Simulation summary

Calculations on the Co(0001)–NaTaO3(120) interface with r²SCAN+rVV10 yield an equilibrium interface separation deq of 1.44 Å. Calculations on the W(110)–ZnO(10−10) interface with r²SCAN+rVV10 yield an equilibrium interface separation deq of 1.98 Å. With r²SCAN+rVV10, we obtain for the AgMg(110)–Mo2C(101) interface an equilibrium interface separation deq of 2.02 Å. Calculations on the Rh(111)–CuAlO2(01−12) interface with r²SCAN+rVV10 yield an equilibrium interface separation deq of 2.04 Å. With r²SCAN+rVV10, we obtain for the TaN(100)–ML antimonene interface (remark: the sheet didn't stay whole) an interfacial separation d_int of 2.771 Å, a work function Φ of the contact of 3.143 eV and an E_vac(with sheet) − E_vac(without sheet) of 0.871 eV. With r²SCAN+rVV10, we obtain for Al3Sc(111) on TaN(110) (rock salt structure) an equilibrium interface separation deq of 2.09 Å. With r²SCAN+rVV10, we obtain for the Pt(111)–Al-terminated Ti2AlN(0001) interface an equilibrium interface separation deq of 2.12 Å. Calculations on the Cr(110)–GaN(10−10) interface with r²SCAN+rVV10 yield an equilibrium interface separation deq of 1.95 Å.